DFT (r2SCAN) gives Cu3GeSeS3 (Cm) a computed band gap of 0.00 eV.
DFT (r2SCAN) predicts that Ce4Rh12Si (Im-3m) has a shear modulus of 36.4 GPa, a Young's modulus of 103 GPa, a Poisson ratio of 0.41, a density of 10.8 g/cm³, a hydrostatic bulk modulus of 184 GPa and a universal anisotropy index of 0.29.
r2SCAN+rVV10 predicts that I4 Ra4 Si1 (C2/m) has a computed least direct gap of 0.74 eV and a computed band gap with spin-orbit coupling of 0.61 eV.
DFT (r2SCAN) predicts that Mg2In2Sn2O9 (P-3c1) has a density of 6.16 g/cm³, an energy above competing phases of 48 meV/atom and a cohesive energy of 4.80 eV/atom.